PdSe2Br6 (P-1)
functional: r2SCAN+rVV10
field gradient Vzz (Se): -57.2 ×10²¹ V/m²
field gradient's asymmetry (Se): 0.26

Pt2Zr2La (I4/mmm)
functional: r²SCAN
field gradient Vzz (La): 8.54 ×10²¹ V/m²
field gradient's asymmetry (La): 0.00
quadrupole coupling size (La): 42.5 MHz
highest NQR line (La): 9.11 MHz
field gradient Vzz (Zr): 7.53 ×10²¹ V/m²
field gradient's asymmetry (Zr): 0.00

GaCs2P3O10 (P2_1/c)
functional: r²SCAN
field gradient Vzz (Ga): -1.29 ×10²¹ V/m²
field gradient's asymmetry (Ga): 0.54
quadrupole coupling size (Ga): 5.35 MHz
highest NQR line (Ga): 2.80 MHz

Ti3LaBa2O9 (Cmmm)
functional: r2SCAN+U
field gradient Vzz (Ba): -2.19 ×10²¹ V/m²
field gradient's asymmetry (Ba): 0.44
quadrupole coupling size (Ba): 12.5 MHz
highest NQR line (Ba): 6.46 MHz
field gradient Vzz (La): 5.33 ×10²¹ V/m²
field gradient's asymmetry (La): 0.39

Cd2Tl2TeO6 (C2/m)
functional: r²SCAN
field gradient Vzz (Tl): -11.7 ×10²¹ V/m²
field gradient's asymmetry (Tl): 0.01
field gradient Vzz (Cd): 8.29 ×10²¹ V/m²
field gradient's asymmetry (Cd): 0.41
field gradient Vzz (Te): 3.83 ×10²¹ V/m²
field gradient's asymmetry (Te): 0.74

InCu2La8 (C2/m)
functional: r²SCAN
field gradient Vzz (Cu): 3.14 ×10²¹ V/m²
field gradient's asymmetry (Cu): 0.85
quadrupole coupling size (Cu): 16.7 MHz
highest NQR line (Cu): 9.31 MHz
field gradient Vzz (In): -5.75 ×10²¹ V/m²
field gradient's asymmetry (In): 0.08

LaCoC2 (Amm2)
functional: r²SCAN
field gradient Vzz (La): -13.0 ×10²¹ V/m²
field gradient's asymmetry (La): 0.14
quadrupole coupling size (La): 64.7 MHz
highest NQR line (La): 13.8 MHz
field gradient Vzz (Co): 10.6 ×10²¹ V/m²
field gradient's asymmetry (Co): 0.28

TeOF2 (Pca2_1)
functional: r2SCAN+rVV10
field gradient Vzz (Te): -52.3 ×10²¹ V/m²
field gradient's asymmetry (Te): 0.19
field gradient Vzz (O): 11.8 ×10²¹ V/m²
field gradient's asymmetry (O): 0.42
quadrupole coupling size (O): 7.28 MHz
highest NQR line (O): 2.11 MHz

GdOF (P4/nmm)
functional: r²SCAN
field gradient Vzz (Gd): 6.98 ×10²¹ V/m²
field gradient's asymmetry (Gd): 0.00
quadrupole coupling size (Gd): 214 MHz
highest NQR line (Gd): 107 MHz
field gradient Vzz (O): 0.151 ×10²¹ V/m²
field gradient's asymmetry (O): 0.00

C14H14CoN8O2 (P2_1/c)
functional: r2SCAN+rVV10
field gradient Vzz (Co): -11.7 ×10²¹ V/m²
field gradient's asymmetry (Co): 0.97
quadrupole coupling size (Co): 119 MHz
highest NQR line (Co): 22.9 MHz
field gradient Vzz (O): -18.5 ×10²¹ V/m²
field gradient's asymmetry (O): 0.33

D022 Pd3Nb
functional: r²SCAN
field gradient Vzz (Nb): -2.28 ×10²¹ V/m²
field gradient's asymmetry (Nb): 0.00
quadrupole coupling size (Nb): 17.7 MHz
highest NQR line (Nb): 2.95 MHz

USr2LiS5 (Cmc2_1)
functional: r²SCAN
field gradient Vzz (Li): -0.155 ×10²¹ V/m²
field gradient's asymmetry (Li): 0.99
quadrupole coupling size (Li): 0.150 MHz
highest NQR line (Li): 0.086 MHz

AgBrCl (Cm)
functional: r2SCAN+rVV10
field gradient Vzz (Cl): -12.5 ×10²¹ V/m²
field gradient's asymmetry (Cl): 0.08
quadrupole coupling size (Cl): 24.7 MHz
highest NQR line (Cl): 12.4 MHz

GaK4Br7 (C2)
functional: r2SCAN+rVV10
field gradient Vzz (Ga): 10.9 ×10²¹ V/m²
field gradient's asymmetry (Ga): 0.04
quadrupole coupling size (Ga): 45.1 MHz
highest NQR line (Ga): 22.6 MHz

NbNa2CsO4 (I-42m)
functional: r²SCAN
field gradient Vzz (O): -1.16 ×10²¹ V/m²
field gradient's asymmetry (O): 0.50
quadrupole coupling size (O): 0.720 MHz
highest NQR line (O): 0.207 MHz

alpha-Eu2GeS4
functional: r²SCAN
field gradient Vzz (Ge): -1.29 ×10²¹ V/m²
field gradient's asymmetry (Ge): 0.46
quadrupole coupling size (Ge): 6.13 MHz
highest NQR line (Ge): 1.00 MHz

MnFe (P-3m1)
functional: r²SCAN
field gradient Vzz (Mn): 0.73 ×10²¹ V/m²
field gradient's asymmetry (Mn): 0.00
quadrupole coupling size (Mn): 5.83 MHz
highest NQR line (Mn): 1.75 MHz
field gradient Vzz (Fe): -0.91 ×10²¹ V/m²
field gradient's asymmetry (Fe): 0.00

PbGa2O5 (Cmcm)
functional: r²SCAN
field gradient Vzz (Pb): 5.64 ×10²¹ V/m²
field gradient's asymmetry (Pb): 0.36
field gradient Vzz (Ga): 2.82 ×10²¹ V/m²
field gradient's asymmetry (Ga): 0.59
quadrupole coupling size (Ga): 11.7 MHz
highest NQR line (Ga): 6.16 MHz

TiU2S5 (Pnma)
functional: r²SCAN
field gradient Vzz (Ti): 3.00 ×10²¹ V/m²
field gradient's asymmetry (Ti): 0.60
quadrupole coupling size (Ti): 17.9 MHz
highest NQR line (Ti): 3.70 MHz

MgAgNaI4 (Imma)
functional: r2SCAN+rVV10
field gradient Vzz (Na): 0.33 ×10²¹ V/m²
field gradient's asymmetry (Na): 0.34
quadrupole coupling size (Na): 0.823 MHz
highest NQR line (Na): 0.419 MHz
field gradient Vzz (Ag): 0.87 ×10²¹ V/m²
field gradient's asymmetry (Ag): 0.57

NiCu2F6 (C2/m)
functional: r2SCAN+U
field gradient Vzz (Cu): -24.8 ×10²¹ V/m²
field gradient's asymmetry (Cu): 0.05
quadrupole coupling size (Cu): 132 MHz
highest NQR line (Cu): 66.0 MHz
field gradient Vzz (Ni): 4.46 ×10²¹ V/m²
field gradient's asymmetry (Ni): 0.01

MnMoNb4 (P4/mmm)
functional: r²SCAN
field gradient Vzz (Mo): 1.58 ×10²¹ V/m²
field gradient's asymmetry (Mo): 0.00
quadrupole coupling size (Mo): 0.842 MHz
highest NQR line (Mo): 0.253 MHz
field gradient Vzz (Mn): -2.80 ×10²¹ V/m²
field gradient's asymmetry (Mn): 0.00

SnSc2Se (Pmmn)
functional: r²SCAN
field gradient Vzz (Sn): 10.8 ×10²¹ V/m²
field gradient's asymmetry (Sn): 0.59
field gradient Vzz (Se): 2.45 ×10²¹ V/m²
field gradient's asymmetry (Se): 0.31

MnSn2TeO8 (Cmmm)
functional: r2SCAN+U
field gradient Vzz (Mn): 5.69 ×10²¹ V/m²
field gradient's asymmetry (Mn): 0.71
quadrupole coupling size (Mn): 45.4 MHz
highest NQR line (Mn): 12.6 MHz
field gradient Vzz (Sn): -6.71 ×10²¹ V/m²
field gradient's asymmetry (Sn): 0.01